Simulation summary

r2SCAN with HSE06 band edges run on TeSeO4 [Cc], substitutional Al on the Te site (Al_Te) (remark: further charges may be stable) finished: (3-/-) level relative to the valence band maximum = 2.73 eV, (3-/-) level's depth below the conduction band minimum = 1.46 eV
HSE06 run on dicalcium stannide (Ca2Sn) [Pnma], substitutional Na on the Ca site (Na_Ca), Wyckoff site 4c, atomic coordinates 0.16, 0.25, 0.57 finished: acceptor ionization energy (-/0) = 0.00 eV, (-/0) level's depth below the conduction band minimum = 0.39 eV